strontium tin vanadium oxide (SrSnV$_2$O$_8$) (No. 15), 300 K | r2SCAN | phonon thermal conductivity in the a direction inside one 100 nm grain: 1.3 W/m-K | single-grain lattice thermal conductivity κ$_l$ (b axis, 100 nm grain): 2.0 W/m-K | κ$_L$ ∥ c (within one 100 nm grain): 1.3 W/m-K
magnesium manganese indium sulfide (MgMnIn$_4$S$_8$) (No. 160) | r2SCAN | shear modulus μ: 26.8 GPa | elastic modulus (E): 71.6 GPa | Poisson's ratio σ: 0.34 | ρ: 4.22 g/cm3 | K: 73.0 GPa | universal elastic anisotropy (A$_U$): 1.4
In$_2$Sb$_4$O$_8$BrCl (No. 139) | evGW@r2SCAN | calculated band-gap energy: 2.12 eV
amorphous 37Ta$_2$O$_5$-35.6GeO$_2$-27.4TiO$_2$ (mol%) | r2SCAN+rVV10 (remark: a learned potential made the glass) | Born effective charge averaged over Ge atoms: 3.95 e | Born effective charge averaged over O atoms: -2.33 e | Born effective charge averaged over Ta atoms: 6.08 e | Born effective charge averaged over Ti atoms: 4.83 e
ordered WSe$_{1.5}$S$_{0.5}$ (No. 187), 600 K | r2SCAN+rVV10 | phonon frequency at which cumulative κ$_{lat}$ reaches 50% of the total: 83 cm⁻¹ | phonon frequency at which cumulative κ$_{lat}$ reaches 90% of the total: 127 cm⁻¹
tetragonal double perovskite Sr$_2$GaSbO$_6$, electrons as charge carriers | r2SCAN + SOC | maximum power factor per unit relaxation time (PF/τ) at 300 K: 2.3 ×10¹⁰ W/(m K² s) | maximum power factor per unit relaxation time (PF/τ) at 600 K: 6.3 ×10¹⁰ W/(m K² s) | maximum power factor per unit relaxation time (PF/τ) at 900 K: 12 ×10¹⁰ W/(m K² s)
Zr$_2$TiZn$_5$ intermetallic (No. 139) | r2SCAN | E$_{form}$: -0.25 eV atom⁻¹
ScNbMoGa (P4mm), -0.5% biaxial strain in the (110) plane | optB88-vdW | density of electronic states g(E) within roughly 0.2 eV on either side of the Fermi level: 0.720 states/eV per atom | mean magnitude of the group velocity on the Fermi surface: 3.017 10⁵ m/s | strain energy per atom: 0.444 meV/atom | direction-averaged in-plane stress σ$_{ip}$ (positive for tension): -0.922 GPa
film of cubic TaN(100) on LuNbO$_4$(110) | r2SCAN+rVV10 (remark: this method failed a lab check: work of separation) | work of interfacial separation: 1.47 J/m2
Hf$_2$ZrIn intermetallic (No. 139) | r2SCAN | stiffness coefficient c$_{11}$: 162 GPa | stiffness coefficient c$_{12}$: 97.7 GPa | stiffness coefficient c$_{13}$: 66.2 GPa | stiffness coefficient c$_{33}$: 162 GPa | stiffness coefficient c$_{44}$: 69.1 GPa | stiffness coefficient c$_{66}$: 89.6 GPa
PtSnSe (Pca21) | r2SCAN + SOC (remark: The undoped crystal's own electrons and holes change the coefficient by 10 μV/K or more up to 10¹⁹ per cm³ at 600 K and up to 10²⁰ at 900 K, and the second set's often at heavier doping and lower temperature too. Those values, of which some even have their sign reversed, hang on the gap, and on giving electrons and holes the same relaxation time. r2SCAN usually makes a gap too narrow. HSE06 gives these bands a gap of 0.67 eV) | intrinsic charge-carrier density (n$_i$, 300 K): 2e+15 per cm³ | intrinsic charge-carrier density (n$_i$, 600 K): 7e+17 per cm³ | intrinsic charge-carrier density (n$_i$, 900 K): 7.6e+18 per cm³
rhombohedral neodymium oxide fluoride | SOGGA | net spin moment: 1.00 Bohr magnetons per atom